First-principles data

When SrCaZnAs2 (Cmc21) is calculated with r2SCAN+rVV10, the spontaneous polarization P$_s$ is 17.7 μC cm⁻², the upper-bound estimate of the polarization reversal barrier E$_b$ is 48.0 meV atom⁻¹, the potential-well depth of the polar phase (upper limit) is 48.0 meV atom⁻¹, the intrinsic coercive field E$_c$ (upper bound) is 27.3 MV/cm and the excess energy of the non-polar reference phase over the polar crystal is 48.0 meV atom⁻¹.